Simulation summary

With r2SCAN, we obtain for a random alloy of In0.5Ga1.5O3 (R-3c) an average first-neighbour In–O interatomic distance of 2.16 Å and an average first-neighbour Ga–O interatomic distance of 2.02 Å.

With r2SCAN+U, we obtain for a random substitutional alloy of Mg0.5Ni0.5PdF6 (R-3, No. 148) an average first-neighbour Ni–F interatomic distance of 1.99 Å and an average first-neighbour Mg–F interatomic distance of 1.99 Å.

Calculations on a random substitutional alloy of Y0.267In0.733Te (Fm-3m, No. 225) with r2SCAN+rVV10 yield an average first-neighbour In–Te interatomic distance of 3.18 Å and an average first-neighbour Y–Te interatomic distance of 3.09 Å.

With r2SCAN+rVV10, we obtain for a random substitutional alloy of Hf0.111Sn0.889Se2 (P-3m1, No. 164) an average first-neighbour Sn–Se interatomic distance of 2.71 Å and an average first-neighbour Hf–Se interatomic distance of 2.69 Å.

Calculations on a random alloy of Zn0.933Ru0.067Se (F-43m) with r2SCAN yield an average first-neighbour Zn–Se interatomic distance of 2.45 Å and an average first-neighbour Ru–Se interatomic distance of 2.41 Å.

Calculations on a random alloy of V0.25Mn0.75B2 (P6/mmm) with r2SCAN yield an average first-neighbour V–B interatomic distance of 2.30 Å and an average first-neighbour Mn–B interatomic distance of 2.30 Å.

Calculations on a random substitutional alloy of ScSi0.267Ge0.733 (Cmcm, No. 63) with r2SCAN yield an average first-neighbour Sc–Ge interatomic distance of 2.85 Å, an average first-neighbour Sc–Si interatomic distance of 2.84 Å, an average Ge–Ge nearest-neighbor distance of 2.60 Å, an average first-neighbour Ge–Si interatomic distance of 2.53 Å and an average Si–Si nearest-neighbor distance of 2.46 Å.

With r2SCAN, we obtain for a random alloy of SrO1.5N0.5 (I4/mmm) an average O–O nearest-neighbor distance of 1.49 Å, an average first-neighbour O–N interatomic distance of 1.39 Å and an average N–N nearest-neighbor distance of 1.20 Å.

Calculations on a random substitutional alloy of TiZn0.75Ir2.25 (Pm-3m, No. 221) with r2SCAN yield an average first-neighbour Ti–Ir interatomic distance of 2.71 Å, an average first-neighbour Ti–Zn interatomic distance of 2.78 Å, an average Ir–Ir nearest-neighbor distance of 2.73 Å, an average first-neighbour Ir–Zn interatomic distance of 2.70 Å and an average Zn–Zn nearest-neighbor distance of 2.75 Å.

With r2SCAN+rVV10, we obtain for a random alloy of CdS0.5Se0.5 (P63mc) an average first-neighbour Cd–S interatomic distance of 2.54 Å and an average first-neighbour Cd–Se interatomic distance of 2.63 Å.

Calculations on a random substitutional alloy of ZnGe0.125Ti0.875O3 (R-3, No. 148) with r2SCAN yield an average first-neighbour Ti–O interatomic distance of 1.98 Å and an average first-neighbour Ge–O interatomic distance of 1.92 Å.

With r2SCAN+rVV10, we obtain for a random substitutional alloy of Bi8Te6.75Se2.25 (R-3m, No. 166) an average first-neighbour Bi–Te interatomic distance of 3.15 Å and an average first-neighbour Bi–Se interatomic distance of 3.01 Å.

Calculations on a random substitutional alloy of ScAl0.267Mg0.733 (Pm-3m, No. 221) with r2SCAN yield an average first-neighbour Sc–Mg interatomic distance of 3.08 Å and an average first-neighbour Sc–Al interatomic distance of 3.00 Å.

With r2SCAN, we obtain for a random alloy of Al0.5Ir0.5F3 (R-3c) an average first-neighbour Al–F interatomic distance of 1.82 Å and an average first-neighbour Ir–F interatomic distance of 2.00 Å.

Calculations on a random substitutional alloy of Y0.367In0.633N (P63mc, No. 186) with r2SCAN yield an average first-neighbour In–N interatomic distance of 2.18 Å and an average first-neighbour Y–N interatomic distance of 2.26 Å.

With r2SCAN+U, we obtain for a random substitutional alloy of Gd2MoTiO7 (I41/a, No. 88) an average first-neighbour Mo–O interatomic distance of 2.04 Å and an average first-neighbour Ti–O interatomic distance of 1.97 Å.